Calculated properties

SevenNet-l3i5 (machine-learned potential) gives Co₂Ni₈Zn (C2/m) a cell volume (22 atoms) of 242.4 Å³ and a volume per atom of 11.02 Å³. HISS predicts that FePtNi₂ (F222) has a volume of the unit cell (Z = 4) of 212.6 Å³. SevenNet-0 (machine-learned potential) predicts that CdTe (P6₃/mmc) has a unit cell volume (Z = 2) of 117.7 Å³. PBEsol gives ZrTiTa₂Ge₂ (I4mm) a unit cell volume of 210.0 Å³ and a number of formula units Z of 2.